First-principles data

- Ba4InSbO8 [Cmmm]: r2SCAN meta-GGA Ba RMS displacement per axis at 0 K 0.036 Å, In RMS displacement per axis at 0 K 0.031 Å, Sb RMS displacement per axis at 0 K 0.029 Å, O RMS displacement per axis at 0 K 0.063 Å